Calculated properties

We ran r2SCAN+D3(BJ) on zirconium(IV) telluride (space group R-3m) and found that its cell volume (hexagonal axes) is 287.5 Å³, its number of formula units Z is 3 and its volume per atom is 31.95 Å³.
We ran PBEsol on B₅AlP₄As₂ (space group Cm) and found that its cell volume is 325.1 Å³, its number of atoms in the cell is 24 and its volume per atom is 13.55 Å³.
When Sn₅Mn₈Ti₇ (space group P4/m) is calculated with r²SCAN, the volume of the unit cell is 343.8 Å³ and the number of atoms in the cell is 20.
We ran r2SCAN+rVV10 on Cd₄MgTe₅ (space group I-4m2) and found that its unit cell volume is 688.6 Å³, its number of formula units Z is 2 and its volume per atom is 34.43 Å³.
We ran r2SCAN+U on UIn₃I₂Cl₆ (space group C2/m) and found that its volume of the unit cell is 820.1 Å³, its number of formula units Z is 2 and its volume per atom is 34.17 Å³.
We ran r²SCAN on NaCo3CrS5 (space group Cm) and found that its conventional cell volume (20 atoms) is 357.8 Å³.
When CoIr₅ (space group P-62m) is calculated with MACE-MPA-0 (machine-learned potential) (remark: not the ground state), the cell volume is 83.58 Å³, the number of atoms in the cell is 6 and the volume per atom is 13.93 Å³.
When Bi₂PdCaO₆ (space group R3) is calculated with MACE-MPA-0 (machine-learned potential), the volume of the conventional unit cell (hexagonal axes) is 437.0 Å³ and the number of formula units Z is 3.
We ran r²SCAN on Pt₉Rh₃Er₄ (space group Pm-3m) and found that its volume of the conventional unit cell is 530.2 Å³ and its number of formula units Z is 2.
We ran LDA on Sc2GaN3 (space group P3m1) and found that its cell volume V (Z = 1) is 77.77 Å³ and its volume per atom is 12.96 Å³.
We ran r²SCAN on SnAl₂Ti₅ (space group I4/mmm) and found that its unit-cell volume (Z = 2) is 271.8 Å³.
When Al₄Ga₃P₆As (space group R3m) is calculated with GFN1-xTB (tight binding), the cell volume V (hexagonal axes) is 921.3 Å³ and the number of formula units Z is 3.
We ran PBEsol on Ti6W5Rh (space group Immm) and found that its conventional cell volume (24 atoms) is 366.7 Å³.
When MnYCsCl₆ (space group P-31c) is calculated with PBEsol, the cell volume is 592.6 Å³ and the number of atoms in the cell is 18.
When Ru₄ZrSc₃ (space group C2/m) is calculated with r²SCAN, the volume of the unit cell (32 atoms) is 528.3 Å³.
When HfZrNb2Sn2 (space group Fmm2) is calculated with HSE06, the unit cell volume is 501.2 Å³, the number of formula units Z is 4 and the volume per atom is 20.88 Å³.